First-principles data

With r2SCAN+U+rVV10, we obtain for monoclinic CrI6Nb (Cm, No. 8) a quadrupole coupling size (Nb) of 78.7 MHz and a highest NQR line (Nb) of 13.0 MHz.
Calculations on hexagonal C2InSiTi4 (P-6m2, No. 187) with DFT (PBEsol) yield a density of states within about 0.2 eV of the Fermi level of 0.382 states/eV per atom, a shear modulus (Hill average) of 114.7 GPa, a Young's modulus (Hill average) of 276.3 GPa, an elastic constant C11 of 309.2 GPa, an elastic constant C12 of 78.71 GPa and an elastic constant C13 of 82.85 GPa.
Calculations on cubic Ge6Tc7U4 (Im-3m, No. 229) with DFT (r2SCAN) yield a sizes of spin moments (with spin-orbit coupling, U) of 0.79 μB, a sizes of spin moments (with spin-orbit coupling, Tc) of 0.22 μB and a net spin moment (with spin-orbit coupling) of 1.93 μB per formula unit.
With DFT (r2SCAN), we obtain for orthorhombic La3Zn8 (Immm, No. 71) an elastic constant (C11) of 81.0 GPa, an elastic constant (C12) of 44.5 GPa, an elastic constant (C13) of 57.7 GPa, an elastic constant (C22) of 113 GPa, an elastic constant (C23) of 46.3 GPa and an elastic constant (C33) of 102 GPa.
Calculations on KNdPdO3 (C2/m) with DFT (r2SCAN) yield a mean Bader basin volume (K) of 18.6 Å³, a mean Bader basin volume (Nd) of 16.5 Å³, a mean Bader basin volume (Pd) of 17.2 Å³ and a mean Bader basin volume (O) of 13.8 Å³.
With DFT (r2SCAN), we obtain for Rb2GdF6 (P-62m) a quadrupole coupling size (Gd) of 102 MHz and a highest NQR line (Gd) of 50.8 MHz.
Calculations on tetragonal CoGaPt2 (I4/mmm, No. 139) with DFT (r2SCAN) yield an electrons per atom (filled shells, Ga 4p) of 2.4 and a band centre from the Fermi level (filled shells, Ga 4p) of -4.68 eV.
Calculations on the neutral Pd vacancy (next to 10 Ag and 2 Pd) in orthorhombic Ag5Pd3 (Cmmm, No. 65) (32-atom cell) with r2SCAN+SOC yield a density of states within about 0.4 eV of the Fermi level of 0.341 states/eV per atom.
With r2SCAN and r2SCAN+rVV10, we obtain for monoclinic GeRb2S3 (C2/m, No. 12) a static permittivity of 7.
With DFT (r2SCAN), we obtain for KPaGeO5 (C2/c) a field gradient Vzz (Ge) of -1.59 ×10²¹ V/m², a field gradient's asymmetry (Ge) of 0.32, a quadrupole coupling size (Ge) of 7.53 MHz and a highest NQR line (Ge) of 1.25 MHz.
Calculations on tetragonal PY2 (P4/nmm, No. 129) with hybrid DFT (HSE06) yield a density of states within about 0.2 eV of the Fermi level of 0.532 states/eV per atom, a shear modulus (Hill average) of 55.88 GPa, a Young's modulus (Hill average) of 135.3 GPa, an elastic constant C11 of 136.4 GPa, an elastic constant C12 of 45.78 GPa and an elastic constant C13 of 36.73 GPa.
Calculations on hexagonal diamond (carbon) with DFT (r2SCAN) (remark: without LO-TO splitting) yield a top optical phonon of 1328 cm⁻¹. Experiment gives C (diamond, Fd-3m) a highest zone-centre phonon of 1332 cm⁻¹ (single crystal, T2g, Raman).
With GW (G₀W₀@r2SCAN), we obtain for AgZn2InS4 (I-42m) a computed least direct gap of 2.30 eV, a quasiparticle weight at valence top of 0.77, a quasiparticle weight at conduction bottom of 0.80, a computed band gap with spin-orbit coupling of 2.29 eV and a computed least direct gap with spin-orbit coupling of 2.29 eV. Measurements on Ag0.5In0.5ZnS2 (alloy) find an optical gap of 1.95 eV (solid solution of ZnS and AgInS2).
Calculations on trigonal C2GePb (P3m1, No. 156) (at 4 GPa) with r2SCAN+rVV10 yield a density of states within about 0.4 eV of the Fermi level of 0.110 states/eV per atom.
With hybrid DFT (HSE06), we obtain for orthorhombic calcium ethanedioate (Pmna, No. 53) an electronic permittivity of 2.16, a refractive index of 1.47, a birefringence of 0.129, a reflectance below the gap of 0.036 and an electronic polarisability of 7.28 Å³ per formula unit.
With r2SCAN+rVV10, we obtain for rhombohedral FrLuSe2 (R-3m, No. 166) an electron mass (in the ab plane) of 0.39 m_e and an electron mass (along c) of 0.50 m_e.
Calculations on cubic Cu3In (Pm-3m, No. 221) with DFT (r2SCAN) yield a volume of 14 Å³ per atom.
Calculations on rhombohedral MgPb2S5Sn2 (R3m, No. 160) (at 4 GPa) with DFT (r2SCAN) yield a volume of 23 Å³ per atom.
With hybrid DFT (HSE06), we obtain for trigonal CaPa2S6 (P-31m, No. 162) a computed least direct gap of 2.87 eV, a computed band gap with spin-orbit coupling of 2.65 eV and a computed least direct gap with spin-orbit coupling of 2.68 eV.
Calculations on tetragonal Ge4Ir3Mg2Pt (P-4m2, No. 115) with DFT (r2SCAN) yield a field gradient Vzz (Mg) of 1.05 ×10²¹ V/m², a field gradient's asymmetry (Mg) of 0.01, a quadrupole coupling size (Mg) of 5.04 MHz and a highest NQR line (Mg) of 1.51 MHz.
Calculations on triclinic Bi4La2O9 (P-1, No. 2) with DFT (r2SCAN) yield a net moment of 0.0 μB per atom.
With DFT (r2SCAN), we obtain for RuPtCuAl3 (Pmm2) a net moment of 0.0 μB per atom.
Calculations on trigonal ordered Na1.5Li1.5As (P-3m1, No. 164) with hybrid DFT (HSE06) yield a computed band gap of 1.3 eV.
With DFT (r2SCAN), we obtain for Sc8PtIn3 (P63mc) a net moment of 0.0 μB per atom.
Calculations on tetragonal AuFePd2 (1 1 2) (I4/mmm, No. 139) with DFT (r2SCAN) yield a work function of 4.8 eV.
With r2SCAN+SOC, we obtain for hole transport in orthorhombic indium sesquioxide (Pbca, No. 61) (remark: The holes are so heavy that they may hop rather than move in bands, which the calculation assumes) a Seebeck coefficient at 900 K (doping 1e+18 per cm³) of 916 μV/K, a Seebeck coefficient at 900 K (doping 1e+19 per cm³) of 722 μV/K, a Seebeck coefficient at 900 K (doping 1e+20 per cm³) of 524 μV/K and a Seebeck coefficient at 900 K (doping 1e+21 per cm³) of 326 μV/K.
With DFT (r2SCAN), we obtain for orthorhombic ordered Ba0.5Sr0.25Ca0.25 (Pmmm, No. 47) a reflectance (450 nm) of 50 %, a reflectance (550 nm) of 56 %, a reflectance (633 nm) of 58 % and a reflectance (650 nm) of 59 %.
Calculations on orthorhombic CuKPuTe3 (Cmcm, No. 63) with r2SCAN+rVV10 yield a distance to the next valence band of its spin of 0.00 eV.
With HSE06+SOC, we obtain for the Zn0.75Mg0.25Se0.1875Te0.8125–In0.0625Ga0.9375P0.1875Sb0.8125 heterointerface, (110) orientation, at the in-plane lattice constant of InAs a hole barrier from the first layer into the second of -0.993 eV, a computed first layer's gap of 2.015 eV and a computed second layer's gap of 0.418 eV.
Calculations on O on F's site in BaSr3F8 (Pm-3m) (in the growth that favours it most) with r2SCAN with HSE06 band edges yield a formation energy with Fermi level in mid gap of 1.29 eV.
Calculations on a film with its surfaces parallel to the (001) planes of Ag2Co2Cu (about 11 Å thick (on the ordered crystal's own axes), with Ru for the outermost Ag) with DFT (PBEsol) yield a density of states within about 0.2 eV of the Fermi level of 1.308 states/eV per atom, a spin polarisation near the Fermi level of -20.90 % and a largest spin moment on one atom of 1.735 μB.
With r2SCAN+U+rVV10, we obtain for V2Te2O7F2 (P-1) (at 300 K) a median speed (heat carriers along the best direction) of 2.4 km/s.